## Mo2Co in I4/mcm
PET-OMat-S (machine-learned potential) results
conventional cell volume (12 atoms): 167.8 Å³
volume per atom: 13.99 Å³

## Mg4Hg3Sn in P4/mmm
r2SCAN results
conventional cell volume (8 atoms): 170.5 Å³

## Mg3TaNb2N6 in C2/m
r2SCAN results
conventional cell volume (Z = 2): 250.0 Å³

## SnSi2Ge3 in Imm2
r2SCAN results
conventional cell volume (Z = 2): 281.8 Å³
volume per atom: 23.48 Å³

## WNb2S6 in P-6m2
rev-vdW-DF2 results
conventional cell volume (Z = 1): 172.7 Å³

## TmH2 in Fm-3m
r2SCAN results
conventional cell volume: 129.4 Å³
number of formula units Z: 4
volume per atom: 10.78 Å³

## Cr3Mo3CN5 in P3m1
MACE-MPA-0 (machine-learned potential) results
conventional cell volume: 115.0 Å³
number of formula units Z: 1

## SrBeGe2O6 in C2/c
r2SCAN results
conventional cell volume: 525.6 Å³
number of formula units Z: 4

## Ga2NP in P1
HSE06 results
conventional cell volume (Z = 2): 122.8 Å³

## TiTa3Nb2N6 in R32
PBEsol results
conventional cell volume (hexagonal axes, Z = 3): 369.2 Å³

## InGaAl2N4 in Pm
LDA results
conventional cell volume: 93.21 Å³
number of formula units Z: 1

## SrGaTaO5 in C2/c
MACE-MPA-0 (machine-learned potential) results
conventional cell volume (32 atoms): 453.7 Å³

## Ti6AgAu in Pm-3
r2SCAN-L results
conventional cell volume: 133.6 Å³
number of formula units Z: 1

## LiNbCoAl in F-43m
r2SCAN results
conventional cell volume (16 atoms): 207.3 Å³

## In3Ga2P3As2 in Imm2
PBE results
conventional cell volume: 505.8 Å³
number of formula units Z: 2

## CsGaTe2 in I4/mcm
r2SCAN results
conventional cell volume: 607.4 Å³
number of formula units Z: 4